Calculated properties

La7Pt2Te2 (lanthanum platinum telluride) [Imm2, orthorhombic] by r²SCAN => average Bader volume per La atom 28.5 Å³, average Bader volume per Pt atom 35.9 Å³, average Bader volume per Te atom 41.6 Å³
SrAgAl2Si [Imm2], (010) surface, 8.8 Å film by GGA-PBEsol => vacuum work function 3.71 eV
intermetallic CaNdCo2 [R3m, rhombohedral], double counting: fixed, kelvin: 600 by PBEsol+DMFT at 600 K with a fixed double counting (remark: 4f levels left out) => share of the density of states projected onto magnetic ions at the poorer gap edge in dynamical mean-field theory (0 if there is no gap or a wide band sets it) 0.00 %
α-In2Se3 monolayer (octahedral In down)/Mo(100) interface by r2SCAN+rVV10 (remark: the sheet didn't stay whole) => rigid work of separation 4.93 J/m2, interfacial separation d_int 1.75 Å, work function Φ of the contact 3.94 eV, vacuum level with the sheet relative to that without it 0.947 eV
intermetallic Ca2AuZn2 [C2/m, monoclinic] by r²SCAN => imaginary dielectric function ε2 (interband only) at 0.5 eV 106, imaginary dielectric function ε2 (interband only) at 0.75 eV 60, imaginary dielectric function ε2 (interband only) at 1 eV 33, imaginary dielectric function ε2 (interband only) at 1.25 eV 20, imaginary dielectric function ε2 (interband only) at 1.5 eV 16, imaginary dielectric function ε2 (interband only) at 2 eV 11
C9H11ClFNPd [P-1, triclinic] by r2SCAN+rVV10 => average Bader volume per N atom 8.0 Å³, average Bader volume per H atom 6.3 Å³, average Bader volume per Pd atom 20.3 Å³, average Bader volume per C atom 9.7 Å³, average Bader volume per Cl atom 29.1 Å³, average Bader volume per F atom 15.9 Å³
copper(III) oxide [Fdd2, orthorhombic], at 300 K by r²SCAN => phonon frequency at 50% of cumulative κ_lat (grain size 100 nm) 110 1/cm, phonon frequency at 90% of cumulative κ_lat (grain size 100 nm) 223 1/cm
HfTiP (hafnium titanium phosphide) [P-62m, hexagonal] by WC => average volume per atom 15.8 A^3/atom
Au(111) [Fm-3m] on top of Bi2O2Se(103) [I4/mmm] by r2SCAN+rVV10 => minimum interfacial distance 2.39 Å
intermetallic Ba2Ir3Al9 [C2/c, monoclinic] by r²SCAN => total DOS at the Fermi energy calculated with SOC 0.35 per eV per atom
SrY2Cu2O6 [I4/mmm] by r2SCAN+U => magnetization M 0.00 μ_B/atom
barium metavanadate [C2/m, monoclinic] by PET-OMat-S (machine-learned potential) (remark: without LO-TO splitting) => highest optical phonon frequency at Γ 951 1/cm
intermetallic La2RhGa7 [P-4m2, tetragonal] by r²SCAN => ⟨q_Bader⟩(La) 1.47 e, ⟨q_Bader⟩(Rh) -0.99 e, ⟨q_Bader⟩(Ga) -0.28 e
cesium hydroxide [Pnma, orthorhombic], C atom occupying an O lattice site (C(O)), in the growth that favours it most by r2SCAN with HSE06 band edges (remark: further charges may be stable) => energy of defect formation with the Fermi level at the gap centre 3.08 eV
intermetallic CaAg3Zn [I4mm, tetragonal] by r²SCAN (remark: metallic, and in good metals electrons carry most of the heat) => bulk/shear modulus ratio 5.30, longitudinal sound velocity 3.45 km/s, transverse sound velocity 1.34 km/s, average acoustic velocity 1.52 km/s, TD 164 K, lower limit of lattice thermal conductivity 0.45 W/mK
Se2O2F2 [C2, monoclinic] by r2SCAN+rVV10 => EFG Vzz (F) 19.4 ×10²¹ V/m², ηQ(F) 0.08
Fe0.75Pb0.25Pt3 [Pm-3m], random alloy by r²SCAN => ΔH_mix 20.8 meV/atom, alloy interaction parameter 0.443 eV per shared site, crystal density 18.41 g/cm³, relative volume deviation from Vegard's law 0.4 %
Ni3Te2 (nickel telluride) [C2/m, monoclinic] by r2SCAN+rVV10 => plasma energy 4.66 eV, square root of the mean-square Fermi velocity 4.50 ×10⁵ m/s, ρ0 × λ 10.5 ×10⁻¹⁶ Ω m², smallest principal plasma frequency 3.43 eV, highest plasma frequency ωp in any direction 5.19 eV, resistivity scaling figure of merit ρλ for the best axis 8.61 ×10⁻¹⁶ Ω m²
intermetallic Mg8Zn2Sn [C2/m, monoclinic] by r²SCAN => occupation n_3d per Zn atom 10, DOS-weighted average of E − EF over occupied Zn 3d states -7.60 eV, occupation n_5s per Sn atom 1.8, DOS-weighted average of E − EF over occupied Sn 5s states -7.62 eV, occupation n_5p per Sn atom 4.3, DOS-weighted average of E − EF over occupied Sn 5p states -2.81 eV
TiCoSb(110) [F-43m]/SnO2(100) [P42/mnm] heterojunction by r2SCAN+rVV10 with HSE06 band edges => ΔEv (TiCoSb relative to SnO2) 2.53 eV, ΔEc (TiCoSb relative to SnO2) 1.08 eV
Ta4NbC4 (tantalum niobium carbide) [I4/m, tetragonal] by r²SCAN => C16 34.5 GPa
Au [Fm-3m], (211) surface by r²SCAN => vacuum work function 5.08 eV; vs experiment: Au (Fm-3m): work function = 5.3 eV
LaSc2O2N [P-3m1, trigonal] by r²SCAN => EFG Vzz (N) -0.49 ×10²¹ V/m², ηQ(N) 0.00, absolute value of eQV_zz/h at the nitrogen nucleus 0.240 MHz, highest nuclear quadrupole resonance frequency of nitrogen 0.180 MHz
zinc-blende boron nitride, migration of the Cu interstitial, +1 charge state by r²SCAN (remark: this method missed its lab check) => activation energy for 3D migration 0.52 eV